DFT results

## RbSn2BrCl4 (space group I4/mcm)
r2SCAN+rVV10 results
Rb 4p orbital occupancy per atom: 6.0
centre of gravity of the occupied Rb 4p states with respect to the top of the valence band: -9.26 eV
Sn 5s orbital occupancy per atom: 1.9
centre of gravity of the occupied Sn 5s states with respect to the top of the valence band: -4.32 eV
Sn 5p orbital occupancy per atom: 1.4
Br 4p orbital occupancy per atom: 5.4

## Cd₄RbP₂As (space group R3̄m)
r2SCAN results
remark: without LO-TO splitting
highest-frequency Γ mode without LO–TO splitting: 271 cm⁻¹

## LaSi₃N₅ (space group P2₁2₁2₁), (100)-oriented surface
r2SCAN results
remark: about 0.6 eV more on a face of like energy
surface EA (semi-local DFT): 0.78 eV
E_vac − E_VBM (semilocal DFT): 4.48 eV

## Mg₄TeSe₂S (space group P4̄m2), interstitial H atom (Hᵢ), in the growth that favours it most
r2SCAN+rVV10 with HSE06 band edges results
energy of formation for net charge +1 with the electron chemical potential at the VBM: 0.73 eV
energy of formation for net charge -1 with the electron chemical potential at the VBM: 3.07 eV

## Mo₄ThRb₄O₁₆ (space group C2/c), substitutional Ho on the Th site (Ho_Th)
DD-RSH-CAM results
remark: 4f levels left out
transition level ε(+/0) measured from the VBM: 2.45 eV
transition level ε(+/0) measured down from the CBM: 4.80 eV
transition level ε(0/-) measured from the VBM: 2.69 eV
transition level ε(0/-) measured down from the CBM: 4.56 eV

## Zn₂LaCa (space group Fm3̄m)
r2SCAN results
Drude plasma frequency: 4.62 eV
Fermi velocity v_F (rms): 5.39 ×10⁵ m/s
product of resistivity and mean free path: 13.3 ×10⁻¹⁶ Ω m²

## Ga₃IrY₃Si₂ (space group P6̄2m)
r2SCAN results
volume: 19.2 Å3/atom

## AlRh₄Sc₅ (space group P4/mmm)
r2SCAN results
imaginary dielectric function ε_2 (interband only) at 3 eV: 9.0
imaginary dielectric function ε_2 (interband only) at 5 eV: 12